{"compound": "Ti6InGaN2", "space_group": "P4/mmm", "method": "vdW-DF2", "unit cell volume [Å³]": 151.2, "number of formula units Z": 1}
{"compound": "LaAuSb", "space_group": "P63mc, No. 186", "method": "r2SCAN meta-GGA", "unit cell volume (6 atoms) [Å³]": 164.1}
{"compound": "Cd3MnO4", "space_group": "Pm-3m, No. 221", "method": "PET-OMat-S (machine-learned potential)", "unit cell volume (Z = 1) [Å³]": 105.4}
{"compound": "Mg6SnSiO2", "space_group": "P4/mmm", "method": "GGA-PBEsol", "unit cell volume (10 atoms) [Å³]": 155.2, "volume per atom [Å³]": 15.52}